Calculated properties

According to r2SCAN, TiMo [Cmmm] has a volume of the conventional unit cell of 63.26 Å³ and a number of atoms in the cell of 4.
At the r2SCAN level, tetragonal Ni3Pb [I4/mmm] shows a unit-cell volume of 106.4 Å³ and a number of formula units Z of 2.
According to PBEsol, PbRuO3 [P21/m] has a cell volume V of 130.6 Å³ and a number of atoms in the cell of 10.
At the SevenNet-l3i5 (machine-learned potential) level, triclinic MgCdZnSe2S [P1] shows a conventional cell volume of 306.1 Å³ and a number of formula units Z of 2.
At the PBE level, cubic LiMgPdSn [F-43m] shows a unit-cell volume (Z = 4) of 276.7 Å³.
According to r2SCAN+SOC, KInS [Pnma] has a conventional cell volume of 328.3 Å³, a number of formula units Z of 4 and a volume per atom of 27.36 Å³.
At the r2SCAN level, monoclinic Ba2PtGe [P2_1/m] shows a cell volume of 254.4 Å³, a number of atoms in the cell of 8 and a volume per atom of 31.80 Å³.
At the GFN1-xTB (tight binding) level, orthorhombic Al2PAs [Pmn2_1] shows a cell volume of 171.6 Å³ and a number of formula units Z of 2.
According to PBEsol, trigonal Nb2W4Mo3 [P-3m1] has a conventional cell volume (Z = 1) of 143.2 Å³.
According to PET-MAD-S 1.6 (machine-learned potential), trigonal WSiC2 [P3m1] has a unit-cell volume (8 atoms) of 91.34 Å³ and a volume per atom of 11.42 Å³.
According to PET-OMat-S (machine-learned potential), tetragonal Co2ZrGe2 [I4/mmm] has a unit cell volume of 147.3 Å³ and a number of atoms in the cell of 10.
At the r2SCAN+D3(BJ) level, trigonal ordered WReS0.5Se3.5 [P3m1] shows a cell volume (12 atoms) of 239.8 Å³ and a volume per atom of 19.99 Å³.
At the LDA level, zinc-blende aluminum monophosphide [F-43m] shows a cell volume (8 atoms) of 160.8 Å³.
According to PBEsol, TiCr2 [Fd-3m] has a unit-cell volume (24 atoms) of 310.9 Å³.
According to r2SCAN+rVV10, triclinic CrGe2F6 [P-1] has a unit-cell volume (Z = 1) of 139.9 Å³.
According to PET-MAD-S 1.6 (machine-learned potential), ScRu2As2 [I4/mmm] has a cell volume of 167.0 Å³ and a number of formula units Z of 2.